Formula, Space group, Theory, Elastic stiffness c11 [GPa], Elastic stiffness c12 [GPa], Elastic stiffness c13 [GPa], Elastic stiffness c33 [GPa], Elastic stiffness c44 [GPa]
Co2LiSbSe4, "I-42m, #121", MACE-MPA-0 (machine-learned potential), 43.54, 34.53, 33.07, 46.77, -9.55